With r2SCAN+rVV10, we obtain for N₃H₁₂O₇P [R3c] a Vzz(N) of 9.25 ×10²¹ V/m², an EFG asymmetry (N) of 0.18, a magnitude of e²qQ/h at the N site of 4.57 MHz, a maximum nitrogen nuclear quadrupole resonance (NQR) frequency of 3.63 MHz, a Vzz(P) of -0.27 ×10²¹ V/m² and an EFG asymmetry (P) of 0.00.
With r2SCAN+U, we obtain for CoMg₃₀YO₃₂ [P4/mmm] a Vzz(Y) of 1.46 ×10²¹ V/m², an EFG asymmetry (Y) of 0.00, a Vzz(Co) of -0.146 ×10²¹ V/m², an EFG asymmetry (Co) of 0.00, a magnitude of e²qQ/h at the Co site of 1.49 MHz and a maximum cobalt nuclear quadrupole resonance (NQR) frequency of 0.319 MHz.
With r2SCAN+rVV10, we obtain for SrTl₃K₃I₈ [R3̄m] a Vzz(Sr) of -0.098 ×10²¹ V/m², an EFG asymmetry (Sr) of 0.00, a magnitude of e²qQ/h at the Sr site of 0.723 MHz and a maximum strontium nuclear quadrupole resonance (NQR) frequency of 0.120 MHz.
With r²SCAN, we obtain for Co₂CaSi₂N [I4/mmm] a Vzz(Ca) of 0.49 ×10²¹ V/m², an EFG asymmetry (Ca) of 0.00, a magnitude of e²qQ/h at the Ca site of 0.487 MHz, a maximum calcium nuclear quadrupole resonance (NQR) frequency of 0.104 MHz, a Vzz(Co) of 0.92 ×10²¹ V/m² and an EFG asymmetry (Co) of 0.00.
With r²SCAN, we obtain for SnCs₂As₂O₆ [P3̄m1] a Vzz(As) of -25.5 ×10²¹ V/m², an EFG asymmetry (As) of 0.00, a magnitude of e²qQ/h at the As site of 192 MHz, a maximum arsenic nuclear quadrupole resonance (NQR) frequency of 95.9 MHz, a Vzz(O) of 9.09 ×10²¹ V/m² and an EFG asymmetry (O) of 0.79.
With r²SCAN, we obtain for Ca2Ag2Si [C2/c] a Vzz(Si) of -0.81 ×10²¹ V/m² and an EFG asymmetry (Si) of 0.09.
With r²SCAN, we obtain for NaSeF₅ [Pnma] a Vzz(Na) of 0.77 ×10²¹ V/m², an EFG asymmetry (Na) of 0.53, a magnitude of e²qQ/h at the Na site of 1.94 MHz, a maximum sodium nuclear quadrupole resonance (NQR) frequency of 1.01 MHz, a Vzz(Se) of -21.7 ×10²¹ V/m² and an EFG asymmetry (Se) of 0.01.
With r²SCAN, we obtain for SnCdLu [I4/mmm] a Vzz(Sn) of 12.8 ×10²¹ V/m² and an EFG asymmetry (Sn) of 0.00.